Simulation summary

We ran r2SCAN meta-GGA on tetragonal LaCo2B2 (I4/mmm) and found that its shear modulus is 87 GPa and its Young's modulus is 218 GPa.
When hexagonal TaMoSe2S2 (P-6m2) is calculated with r²SCAN+rVV10, the shear modulus is 32.0 GPa, the Young's modulus is 79.9 GPa, the Poisson ratio is 0.25, the density is 6.87 g/cm³, the hydrostatic bulk modulus is 40.2 GPa and the universal anisotropy index is 5.7.
We ran r2SCAN meta-GGA on orthorhombic BaSrGeO4 (P212121) and found that its shear modulus is 43.7 GPa, its Young's modulus is 111 GPa, its Poisson ratio is 0.27, its density is 5.47 g/cm³, its hydrostatic bulk modulus is 79.3 GPa and its universal anisotropy index is 0.16.
We ran r2SCAN meta-GGA on orthorhombic YMn2C2 (Fddd) and found that its shear modulus is 75.1 GPa, its Young's modulus is 190 GPa, its Poisson ratio is 0.26, its density is 6.21 g/cm³, its hydrostatic bulk modulus is 134 GPa and its universal anisotropy index is 0.24.
We ran r2SCAN meta-GGA on cubic silver(I) molybdate and found that its shear modulus is 11.2 GPa, its Young's modulus is 32.3 GPa, its Poisson ratio is 0.44, its density is 6.21 g/cm³, its hydrostatic bulk modulus is 84.5 GPa and its universal anisotropy index is 0.16. As measured, it has a density of 6.18 g/cm³ (cubic, 298 K).
When tetragonal SrSn2Sb (P4/mmm) is calculated with r²SCAN+rVV10, the shear modulus is 20.9 GPa, the Young's modulus is 54.6 GPa, the Poisson ratio is 0.31, the density is 6.55 g/cm³, the hydrostatic bulk modulus is 47.1 GPa and the universal anisotropy index is 0.64.
When tetragonal Zr2NbSn (P4/mmm) is calculated with r2SCAN meta-GGA, the shear modulus is 47.9 GPa, the Young's modulus is 127 GPa, the Poisson ratio is 0.32, the density is 7.72 g/cm³, the hydrostatic bulk modulus is 119 GPa and the universal anisotropy index is 0.74.
We ran r2SCAN meta-GGA on tetragonal Nb4GaAl (P4/mcc) and found that its shear modulus is 105 GPa, its Young's modulus is 262 GPa, its Poisson ratio is 0.25, its density is 7.53 g/cm³, its hydrostatic bulk modulus is 172 GPa and its universal anisotropy index is 0.22.
We ran r²SCAN+rVV10 on CaAg2SnS4 (I-42m) and found that its shear modulus is 7.5 GPa, its Young's modulus is 21.5 GPa, its Poisson ratio is 0.43, its density is 4.15 g/cm³, its hydrostatic bulk modulus is 42.3 GPa and its universal anisotropy index is 2.9.
When orthorhombic TiMoPd6 (Pmm2) is calculated with r2SCAN meta-GGA, the shear modulus is 69 GPa and the Young's modulus is 187 GPa.
When trigonal Ga2AlGe3As3O18 (P312) is calculated with r2SCAN meta-GGA, the shear modulus is 124 GPa and the Young's modulus is 315 GPa.
We ran r2SCAN meta-GGA on tetragonal La5Mg4Cu4 (I4/m) and found that its shear modulus is 13.5 GPa, its Young's modulus is 36.9 GPa, its Poisson ratio is 0.37, its density is 5.39 g/cm³, its hydrostatic bulk modulus is 46.4 GPa and its universal anisotropy index is 1.0.
When tetragonal SrPb2Zn3W2O12 (I41/acd) is calculated with r²SCAN+U, the shear modulus is 54 GPa and the Young's modulus is 142 GPa.
We ran r2SCAN meta-GGA on InAl2F9 (P321) and found that its shear modulus is 42.8 GPa, its Young's modulus is 83.9 GPa, its Poisson ratio is -0.02, its density is 3.85 g/cm³, its hydrostatic bulk modulus is 13.6 GPa and its universal anisotropy index is 5.9.
We ran r2SCAN meta-GGA on trigonal PbPtTeO6 (P-31c) and found that its shear modulus is 45.8 GPa, its Young's modulus is 121 GPa, its Poisson ratio is 0.32, its density is 8.02 g/cm³, its hydrostatic bulk modulus is 100 GPa and its universal anisotropy index is 0.74.
When cubic LiBaN (P213) is calculated with r²SCAN+rVV10, the shear modulus is 24 GPa and the Young's modulus is 60 GPa.
We ran r²SCAN+rVV10 on monoclinic Cs6InSb3 (P21/m) and found that its shear modulus is 8 GPa and its Young's modulus is 20 GPa.
We ran r2SCAN meta-GGA on tetragonal Zr10CrSb4As (I422) and found that its shear modulus is 60.0 GPa, its Young's modulus is 154 GPa, its Poisson ratio is 0.28, its density is 7.43 g/cm³, its hydrostatic bulk modulus is 116 GPa and its universal anisotropy index is 0.36.
We ran r2SCAN meta-GGA on orthorhombic ThOs2P2 (Pnma) and found that its shear modulus is 128 GPa and its Young's modulus is 322 GPa.
When tetragonal SrFeRhGe2 (I-4m2) is calculated with r2SCAN meta-GGA, the shear modulus is 49.2 GPa, the Young's modulus is 122 GPa, the Poisson ratio is 0.24, the density is 6.91 g/cm³, the hydrostatic bulk modulus is 76.8 GPa and the universal anisotropy index is 0.41.
We ran r2SCAN meta-GGA on tetragonal ZrTaCu2Ge4 (P4mm) and found that its shear modulus is 88.2 GPa, its Young's modulus is 220 GPa, its Poisson ratio is 0.24, its density is 9.10 g/cm³, its hydrostatic bulk modulus is 143 GPa and its universal anisotropy index is 0.30.
We ran r2SCAN meta-GGA on orthorhombic Y2ScRuGa3Ge2 (Amm2) and found that its shear modulus is 63.6 GPa, its Young's modulus is 157 GPa, its Poisson ratio is 0.23, its density is 6.61 g/cm³, its hydrostatic bulk modulus is 96.2 GPa and its universal anisotropy index is 0.33.
When monoclinic Sc3Au2Al4 (C2/m) is calculated with r2SCAN meta-GGA, the shear modulus is 55.6 GPa, the Young's modulus is 139 GPa, the Poisson ratio is 0.25, the density is 6.37 g/cm³, the hydrostatic bulk modulus is 83.8 GPa and the universal anisotropy index is 0.92.
When monoclinic Cs10Ge4MoS16 (Cm) is calculated with r2SCAN meta-GGA, the shear modulus is 5 GPa and the Young's modulus is 12 GPa.